Simulation summary

monoclinic Ca₂LaSbO₆ (No. 14), (001) surface plane, outermost layer O, subsurface O and LaSb, from the bulk band edges; r2SCAN; CBM depth below vacuum 1.21 eV
rhombohedral GeAs₂Te₄ (No. 166), two-dimensional (2D) nanosheet, thickness 1 layer; HSE06; CBM depth below vacuum 4.13 eV
monoclinic ferric titanate (Fe₂TiO₅) (No. 15), (001) surface plane, outermost layer O, subsurface Ti, from the bulk band edges; r2SCAN+U; CBM depth below vacuum 4.54 eV
tetragonal Rb₄GaI₅ (No. 79), (100) surface plane, 16.9 Å thick film; SG4; CBM depth below vacuum 1.67 eV